Na2CuSbS4 in Amm2 by GGA-PBEsol (remark: doubtful: it relaxed to a cell whose proportions differ from the given one's by over 8%) → cell volume V 396.7 Å³, number of formula units Z 2
TaRuCoAl in Pmmm by MACE-MPA-0 (machine-learned potential) → unit cell volume 55.50 Å³, number of formula units Z 1
tetragonal strontium tin oxide by GGA-PBEsol → conventional cell volume (20 atoms) 265.9 Å³
Ga₄P₃As in R3̄m by GGA-PBEsol → cell volume V (hexagonal axes) 408.7 Å³, number of atoms in the cell 24
rock-salt ZrN in Fm-3m by r²SCAN → cell volume V (8 atoms) 96.46 Å³
chromium tetraphosphide in C2/c by BLYP → conventional cell volume (Z = 4) 328.6 Å³, volume per atom 16.43 Å³
Ru₃Co in Pmm2 by GGA-PBEsol → unit-cell volume (4 atoms) 50.35 Å³, volume per atom 12.59 Å³
ilmenite magnesium metastannate by MACE-MPA-0 (machine-learned potential) → unit cell volume (hexagonal axes, Z = 6) 351.0 Å³, volume per atom 11.70 Å³
Ni2SnGe in Pmmn by r²SCAN → volume of the conventional unit cell 122.5 Å³, number of formula units Z 2, volume per atom 15.31 Å³
Na₂BaUOS₄ in P4/m by r²SCAN → conventional cell volume (Z = 1) 210.2 Å³
SnSi3O8 in R3m by GGA-PBE → volume of the unit cell (hexagonal axes) 713.3 Å³, number of atoms in the cell 36
Hf₃Sb₂ in R3̄m by MACE-MPA-0 (machine-learned potential) → cell volume (hexagonal axes, Z = 6) 725.2 Å³
CdGePAs in I212121 by LDA → volume of the conventional unit cell 366.1 Å³, number of atoms in the cell 16
molybdenum(V) fluoride in C2/m by r²SCANh → volume of the conventional unit cell 705.1 Å³, number of atoms in the cell 48
MnCoPt6 in P4/mmm by r²SCAN → unit cell volume (8 atoms) 118.2 Å³, volume per atom 14.78 Å³
La₆SbAs₂Te₃ in C2/m by PET-MAD-S 1.6 (machine-learned potential) → conventional cell volume (Z = 2) 785.8 Å³
MnFe2PdNi2 in Cm by GGA-PBEsol → unit cell volume 142.4 Å³, number of atoms in the cell 12
cesium lead trichloride in P2₁3 by r²SCAN+rVV10 → unit cell volume 747.2 Å³, number of atoms in the cell 20
K₄SnCl₆ in R3̄c by r²SCAN+rVV10 → unit cell volume (hexagonal axes) 1942 Å³, number of atoms in the cell 66, volume per atom 29.43 Å³
Ba₂YMgTe₅ in Cmc2₁ by r²SCAN+rVV10 → unit cell volume 1279 Å³, number of formula units Z 4, volume per atom 35.52 Å³
CaZn₂TeO₆ in R3 by CAM-B3LYP → conventional cell volume (hexagonal axes) 357.4 Å³, number of atoms in the cell 30
Na₃Mg₂SbS₆ in C2/m by HSE06 → volume of the unit cell (24 atoms) 481.7 Å³, volume per atom 20.07 Å³
TiAl2 in Cmmm by HSE03 → cell volume (12 atoms) 188.6 Å³
Hf₄O₂AsTe in P6̄m2 by SevenNet-l3i5 (machine-learned potential) (remark: doubtful: it relaxed to a cell whose proportions differ from the given one's by over 8%) → unit cell volume 129.9 Å³, number of formula units Z 1
Sr₄PtAu in P4/mmm by r²SCAN → volume of the unit cell 210.1 Å³, number of formula units Z 1
3R-indium(II) selenide by SevenNet-0+D3(BJ) (machine-learned potential) → unit cell volume (hexagonal axes) 357.2 Å³, number of formula units Z 6
Ba4Bi2O in I4mm by mBEEF → volume of the conventional unit cell 533.3 Å³, number of formula units Z 2
monoclinic tungsten diphosphide by PET-OMat-S (machine-learned potential) → cell volume 179.0 Å³, number of atoms in the cell 12
Ca₂SiTe₄ in Cmmm by PET-OMat-S (machine-learned potential) → conventional cell volume (Z = 2) 484.6 Å³, volume per atom 34.62 Å³
Al₄PAs₃ in P3m1 by HSE06 → cell volume 178.5 Å³, number of atoms in the cell 8, volume per atom 22.31 Å³
chalcopyrite ZnGeP2 in I-42d by r²SCAN → unit cell volume (16 atoms) 317.9 Å³
zinc-blende InSb in F-43m by LDA → cell volume (8 atoms) 269.6 Å³